Calculated properties

Task: estimate the r²SCAN result for the (10-10) surface of NbC (P63/mmc) (remark: on (10−10), O next to Nb, H to C).
Answer: final-state energy for H2O dissociation onto adjacent sites (r2SCAN) -1.45 eV